According to Boltzmann transport at a constant relaxation time (r2SCAN's bands fitted to HSE06's, with spin-orbit coupling), Bi3ScSe6 (P21/m) (temperature: 300, bands: hse06, doping: 19) has a S (p = 10¹⁹ cm⁻³, T = 300 K, constant τ) of 287 μV/K, a hole conductivity effective mass at 300 K and a carrier concentration of 10¹⁹ cm⁻³ of 0.90 mₑ, a complexity factor at 300 K under 10¹⁹ cm⁻³ hole doping of 1.0, a p-type power factor maximised over carrier concentration at 300 K for a 10 fs scattering time of 3.8 μW/(cm K²), a p-type PF_max (best axis, 300 K, τ = 10 fs) of 5.7 μW/(cm K²) and a p-type PF_best/PF_worst at 300 K and the optimal doping for the best axis of 2.4.